Compound; Space group; measured; Theory; Remark; ΔH_f [eV/atom]
ZrHf2TaSi8; C222; -; WC; doubtful: it includes the strain energy of another functional's geometry; -0.60
Tl5Se2I; I4/mcm; formation enthalpy -345.3 kJ/mol (298 K, EMF); PBE; -; -0.45
LiPb2Br5; Pbam; -; r2SCAN+rVV10; -; -1.20
RhCoAl2; P4/mmm; -; r2SCAN; doubtful: it includes the strain energy of another functional's geometry; -0.87
LiMgCuGe; F-43m; -; PBE; -; -0.22
sodium monouranate; Cmmm; Na2UO4 (phase not stated): formation enthalpy -1862 kJ/mol (298 K); r2SCAN+rVV10; -; -2.76
Nb3CN2; I4/mmm; -; optB88-vdW; doubtful: it includes the strain energy of another functional's geometry; -1.04
Tl4WO5; Pc; -; r2SCAN; -; -1.39